Computed values

Compound; Symmetry; Case; Method; Remark; Result
AlSiCN; P3m1, #156; positive charge carriers (holes); r2SCAN + SOC; -; "maximum PF/τ at 300 K 15 ×10¹⁰ W/(m K² s); maximum PF/τ at 600 K 39 ×10¹⁰ W/(m K² s); maximum PF/τ at 900 K 63 ×10¹⁰ W/(m K² s)"
HgCu2GeSe3S; Cm, #8; -; r2SCAN + SOC; The undoped crystal's own electrons and holes change the coefficient by 10 μV/K or more up to 10¹⁹ per cm³ at 300 K, up to 10²⁰ at 600 K and up to 10²⁰ at 900 K, and the second set's often at heavier doping and lower temperature too. Those values, of which some even have their sign reversed, hang on the gap, and on giving electrons and holes the same relaxation time. r2SCAN usually makes a gap too narrow. HSE06 gives these bands a gap of 0.58 eV; "Seebeck coefficient α without doping (third most conductive axis, T = 300 K) -100 μV/K; Seebeck coefficient α without doping (third most conductive axis, T = 600 K) -80 μV/K; Seebeck coefficient α without doping (third most conductive axis, T = 900 K) -90 μV/K"